DFT results

Compound	Symmetry	System	Theory	Remark	Result	experiment
La3Zn2Ga	Cmmm, orthorhombic	-	r2SCAN	metallic, and in good metals electrons carry most of the heat	bulk/shear modulus ratio 2.07; longitudinal sound velocity vL 3.55 km s⁻¹; transverse wave speed cT 1.92 km s⁻¹; average speed of sound 2.14 km s⁻¹; θD 214 K; κph,min 0.46 W m⁻¹ K⁻¹	-
ScPdSi2	Cmcm, orthorhombic	-	r2SCAN	-	average net Bader charge per Sc atom 1.59 e; average net Bader charge per Pd atom -1.34 e; average net Bader charge per Si atom -0.13 e	-
NbAu6Ni	P4/mmm, tetragonal	-	vdW-DF2	-	E_form 0.14 eV per atom	-
Y4ScAlN6	C2/m	-	r2SCAN	-	reciprocal of the direction-averaged inverse hole effective mass 0.425 mₑ; highest zone-center phonon frequency of the computed cell 620.4 cm^-1	-
NaPrO2	I4_1/amd, tetragonal	vacant O site (Va_O)	r²SCAN with HSE06 band edges	further charges may be stable	number of unpaired spins in charge state +2 0.00; number of unpaired spins in charge state +1 1; number of unpaired spins in charge state 0 0.00	-
cubic antiperovskite Ca3BiN	-	Ca_i diffusion, ion charge: 2, path: the easiest	r²SCAN on a learned potential's paths	-	activation barrier for hopping 0.35 eV	-
PdAg5Au6	C2/m, monoclinic	-	r2SCAN	-	small-sphere absorption in water over the 400–700 nm range 35 μm²/μm³; small-sphere absorption in water over the 700–1350 nm range 1.8 μm²/μm³	-
Hf3Nb5Ru4	I4/mmm, tetragonal	-	r2SCAN	-	E_form -0.30 eV per atom	-
CuAu-I-type MnPd	-	+1% biaxial strain parallel to (001)	LAK	-	electronic density of states near the Fermi level (within about 0.4 eV) 0.302 states/eV per atom; maximum local spin moment 4.148 μ_B	unstrained MnPd (CuAuI type, P4/mmm): ordered moment = 4.4 μB (for Mn, 298 K, neutron diffraction)
Fe2Cr3O12	Pbcn	-	r²SCAN+U	-	principal EFG component Vzz at the Fe site 0.63 ×10²¹ V/m²; asymmetry parameter η of the Fe EFG tensor 0.88	-
CaCo(CO3)2	R-3	-	r²SCAN+U	-	hole effective mass in the ab plane 2.4 mₑ; c-axis hole mass mh,c 9.1 mₑ	-
AgZnAuI4	I-4	-	r2SCAN	-	mean atomic volume 36.2 Å^3/atom	-
GeO	P2_12_12_1, orthorhombic	temp. 300 K	r2SCAN	-	κ_lat (a axis) 2.7 W m⁻¹ K⁻¹; phonon thermal conductivity along b 2.6 W m⁻¹ K⁻¹; c-axis lattice thermal conductivity 2.6 W m⁻¹ K⁻¹	-
V2Co	I4/mcm, tetragonal	in the Ta2Co lattice	HSE03	-	lowest q = 0 optical phonon frequency ν_opt (minus sign if imaginary) -122.0 cm^-1	-
MnInTaO6	P42nm	-	r²SCAN+U and HSE06	-	C11 284 GPa; C12 196 GPa; C13 155 GPa; C33 438 GPa; C44 97.0 GPa; C66 208 GPa	-
NdRuAsO	P4/nmm	-	r2SCAN	-	principal EFG component Vzz at the Ru site 4.27 ×10²¹ V/m²; asymmetry parameter η of the Ru EFG tensor 0.00; abs(CQ) for Ru 47.5 MHz; Ru NQR frequency ν_NQR (highest line) 14.2 MHz; principal EFG component Vzz at the As site -5.87 ×10²¹ V/m²; asymmetry parameter η of the As EFG tensor 0.00	-
ThCr2Si2-type BaCo2As2	-	(101) slab, terminated by half a layer of Ba, with Co beneath	r2SCAN	-	displacement of surface barium atoms away from the middle of the slab -0.18 Å	-
Hf2ZrC2N	P-3m1, trigonal	(11-20) slab, thickness t = 9.8 Å	GAM	-	electronic density of states near the Fermi level (within about 0.2 eV) 0.320 states/eV per atom	-
HoPt2Si	Pnma, orthorhombic	-	r2SCAN	-	total DOS at the Fermi energy calculated with SOC 0.35 per eV per atom	-
AgCu	R-3m, rhombohedral	+0.75% [0001] uniaxial strain	r2SCAN	-	mean atomic volume 14.6 Å^3/atom	-
P63/mmc Cr2AlC(0001) on Cmc21 Si2N2O(100)	-	-	r²SCAN+rVV10	-	closest atomic contact across the interface 1.98 Å	-
TlDyP2Se6	P2_1, monoclinic	-	r²SCAN+rVV10	-	C44 21.6 GPa; C55 13.2 GPa; C66 19.4 GPa; C15 0.5 GPa; C25 2.3 GPa; C35 3.0 GPa	-
Pd1−xPtx (x = 0.254)	Fm-3m, cubic	substitutionally disordered alloy	r2SCAN	-	mixing energy -19.6 meV per atom; mixing enthalpy interaction parameter -0.103 eV per shared site; net spin moment ms 0.41 μ_B/atom; mass per unit volume 14.24 g/cm3; excess volume relative to Vegard's law -0.1 %	-
Mg15RuS16	Im-3m	-	r²SCAN+rVV10	-	calculated band gap 1.84 eV	-
BaPdIn5	P4/mmm, tetragonal	-	r2SCAN	-	width of the hyperbolic frequency range 0.00 eV; average interband ε₂ between 800 and 2500 nm 48	-
La3PTe2	Immm	-	r²SCAN+rVV10	-	width of the hyperbolic frequency range 0.00 eV; average interband ε₂ between 800 and 2500 nm 5.1	-
Ta2MoB6	P6/mmm, hexagonal	-	r2SCAN	-	N_5d(EF) of Ta in states/(eV·Ta atom) 0.49; N_4d(EF) of Mo in states/(eV·Mo atom) 1.11; N_2p(EF) of B in states/(eV·B atom) 0.10	-
V2Pd2Pt	Cmmm, orthorhombic	-	r2SCAN	-	average net Bader charge per V atom 1.09 e; average net Bader charge per Pd atom -0.53 e; average net Bader charge per Pt atom -1.12 e	-
C2H7N7O	P2_1/c, monoclinic	-	r²SCAN+rVV10	-	mean atomic volume 8.3 Å^3/atom	-
PrGdCu2O2Se2	P4mm, tetragonal	-	HSE06	4f levels left out	calculated minimum direct band gap 2.46 eV	-
V2W	P6_3/mmc, hexagonal	-	HSE06	doubtful: it includes the strain energy of another functional's geometry	E_form -0.06 eV per atom	-
monoclinic ZrO2	P21/c	Ge on Zr's site next to Nb on Zr's site	HSE06	-	ε(-2/-3) − Ev 4.74 eV; Ec − ε(-2/-3) 0.47 eV	-